Simulation summary

[HSE06] Cs2SnO3 (Cmcm): cell volume V = 515.5 Å³, number of atoms in the cell = 24
[PBEsol] TiKRbCl6 (F-43m): cell volume V (36 atoms) = 946.8 Å³
[PET-OMAD-S (machine-learned potential)] Mo2N (P42/mnm): cell volume V (6 atoms) = 72.62 Å³
[HISS] Bi2CeCu3 (P-3m1): cell volume V = 130.2 Å³, number of formula units Z = 1
[PBEsol] Pt2CoMn9 (P-3m1) (remark: not the ground state): cell volume V (Z = 1) = 134.8 Å³
[r2SCAN] Cu3YO6 (P31m): cell volume V (30 atoms) = 318.9 Å³
[HSE06+D3] GeS2 (Ibam): cell volume V = 296.6 Å³, number of formula units Z = 4, volume per atom = 24.72 Å³
[r2SCAN] Cu4AuLa (F-43m): cell volume V (24 atoms) = 379.4 Å³
[PBEsol] HfZrIrGa3 (R3m): cell volume V (hexagonal axes) = 293.3 Å³, number of atoms in the cell = 18, volume per atom = 16.29 Å³
[PBE] Cr12Ho2As7 (Pm): cell volume V (Z = 1) = 318.6 Å³
[r2SCAN] Pd3CoFe (P21/m): cell volume V (10 atoms) = 137.5 Å³
[SevenNet-l3i5 (machine-learned potential)] CoTi2 (Fd-3m): cell volume V = 1414 Å³, number of atoms in the cell = 96
[PET-MAD-S 1.6 (machine-learned potential)] CdHgTe2 (P1): cell volume V = 380.5 Å³, number of formula units Z = 3, volume per atom = 31.70 Å³
[PBEsol] cubic perovskite MnKF3 (Pm-3m): cell volume V = 72.01 Å³, number of formula units Z = 1
[Stillinger-Weber (force field)] HgZnS2 (P3m1): cell volume V (4 atoms) = 89.26 Å³, volume per atom = 22.31 Å³
[r2SCAN] Hf2N2Po (P42/nmc): cell volume V = 198.1 Å³, number of atoms in the cell = 10
[r2SCAN+D3(BJ)] ZnAgSr2 (Amm2): cell volume V (Z = 2) = 246.6 Å³, volume per atom = 30.83 Å³
[PET-OMat-S (machine-learned potential)] Zn2BaSb2 (P-3m1): cell volume V (5 atoms) = 149.8 Å³
[r2SCAN+rVV10] Mg5CBi2 (C2/m): cell volume V = 679.4 Å³, number of formula units Z = 4
[PET-OMat-S (machine-learned potential)] GaHgZnV (I4/mmm): cell volume V (32 atoms) = 523.1 Å³
[r2SCAN+rVV10] Ga5InFe2Zr8 (I4/mmm): cell volume V = 583.0 Å³, number of formula units Z = 2
[EAM (force field)] Au2Ag7 (P-62m): cell volume V (9 atoms) = 155.3 Å³
[PBE] Ga3MnSc4 (I4/mcm): cell volume V (32 atoms) = 605.8 Å³
[PET-OMat-S (machine-learned potential)] InAlN2 (P-4m2): cell volume V (4 atoms) = 52.48 Å³, volume per atom = 13.12 Å³
[r2SCAN] In2SrAs2O7 (R32): cell volume V (hexagonal axes, Z = 3) = 676.8 Å³
[PBEsol] WRb (Pm-3m): cell volume V (Z = 1) = 47.08 Å³
[PET-MAD-S 1.6 (machine-learned potential)] GaK3CsI5 (P1): cell volume V = 464.9 Å³, number of formula units Z = 1
[r2SCAN] In3AlN4 (Cmmm): cell volume V = 186.0 Å³, number of formula units Z = 2, volume per atom = 11.63 Å³
[r2SCAN+rVV10] RbPaSeS2 (P4/mmm): cell volume V = 150.2 Å³, number of formula units Z = 1
[r2SCAN+rVV10] In2MgY3 (Cmmm): cell volume V (Z = 2) = 316.1 Å³
[PBEsol] monoclinic ZrO2 (P21/c): cell volume V (Z = 4) = 139.8 Å³
[PBE] ZnGeN2 (P3m1): cell volume V (4 atoms) = 48.48 Å³, volume per atom = 12.12 Å³